[r2SCAN meta-GGA] Ba3Tm2ReO9 (space group P-3m1, No. 164) (remark: 4f levels left out): theoretical insulating-spin bandgap = 2.29 eV
[r2SCAN meta-GGA] Na2In2RhO6 (space group C2/m): theoretical insulating-spin bandgap = 2.78 eV